Simulation summary

NaMgAs (space group P4/nmm) | DD-RSH-CAM with spin-orbit coupling | computed lowest direct band-to-band transition energy minus band gap in DD-RSH-CAM: 0.00 eV
Sc3RuC4 (space group Immm), (100) surface, 4.9 Å film | DFT-PBEsol | computed bandgap: 0.0 eV
NiPtRu₂ (space group P3m1), (0001)-plane biaxial strain: -1.5%, cell clamped out of plane | DFT-r2SCAN | average nearest-neighbour interatomic distance: 2.550 angstrom | shortest Pt–neighbor distance in the first coordination shell: 2.619 angstrom | maximum first-shell Pt–neighbour separation r_max: 2.758 angstrom
LiMg2Pt2Ge2 (space group P-4m2), wavelength: 633, thickness: 10 | PBEsol, from the optical spectrum | Drude plasma energy ħω_p: 6.39 eV
Ba₂IP (space group R3̄m) | PET-OMAD-S (machine-learned potential) | elastic stiffness constant C44: 15.98 GPa | polycrystalline Poisson's ratio ν (Hill average): 0.267 | longitudinal wave speed cL in a polycrystal: 3.056 km s⁻¹ | transverse elastic wave velocity in the polycrystal: 1.722 km s⁻¹ | Debye temperature ΘD from the average sound velocity: 168.2 K
vacancy-ordered double perovskite Cl₆Cs₂Ti | DFT-PBEsol | lowest Γ-point phonon frequency excluding acoustic modes (imaginary reported as negative): 49.35 cm^-1
Mn₄O₁₂Pt₃Th (space group Im3̄) | DFT-r2SCAN | cell volume per atom: 11 Å³/atom
FLu₃O₄ (space group R3̄m) | DFT-HSE06 | computed bandgap: 5.3 eV